DFT results

crystal	space group	system	method	result	lab value
IrLa4S3	Cmmm	-	r2SCAN+rVV10	reflectance (λ = 450 nm) 33 %; reflectance (λ = 550 nm) 22 %; reflectance (λ = 633 nm) 24 %; reflectance (λ = 650 nm) 26 %	-
PrLiO2	P21/c	point defect Nd_Pr, in the growth regime where the defect forms most readily	r2SCAN with HSE06 band edges	formation energy for E_F in the middle of the band gap 0.04 eV	-
Be5Co	F-43m	-	r²SCAN	reflectance (λ = 450 nm) 43 %; reflectance (λ = 550 nm) 49 %; reflectance (λ = 633 nm) 44 %; reflectance (λ = 650 nm) 44 %	-
Fe3As	P63/mmc	-	r²SCAN	computed E_gap 0.0 eV	-
AgIO3	Pbca	-	r2SCAN+rVV10	elastic shear modulus 15.8 GPa; tensile modulus 42.4 GPa; Poisson's ratio (μ) 0.34; calculated density 6.24 g/cc; B 41.9 GPa; universal anisotropy factor A_U 0.71	AgIO3 (orthorhombic, Pca21): density = 5.89 g/cm³
SrLaCoO4	I4mm	-	r2SCAN+U	√⟨u²⟩ per Cartesian component for Sr at 298 K 0.068 Å; √⟨u²⟩ per Cartesian component for La at 298 K 0.062 Å; √⟨u²⟩ per Cartesian component for Co at 298 K 0.050 Å; √⟨u²⟩ per Cartesian component for O at 298 K 0.079 Å	-
Pd5Sn	C2/m	-	r²SCAN	bulk modulus 174 GPa	-
In3RuSc4	P4/mmm	-	r²SCAN	real part of the dielectric function at 633 nm 3.0; imaginary part of the relative permittivity at 633 nm 21	-
LaTe3	Cmcm	-	PBEsol + spin-orbit coupling	resistivity ρ_a at room temperature 19 uOhm cm; ρ (I ∥ b) at room temperature 2800 uOhm cm; c-axis resistivity at room temperature 20 uOhm cm	-
Au3PtPdBa	P-6m2	-	r²SCAN	computed E_gap 0.0 eV	-
Ga4P3Sb	Amm2	point defect Bi_Sb, 1/4 substitution	r²SCAN	substitutional energy 0.8 eV	-
Al8Rh2Co	Immm	-	r²SCAN	worst-axis resistivity scaling figure of merit ρ_0 × λ 25.7 ×10⁻¹⁶ Ω m²	-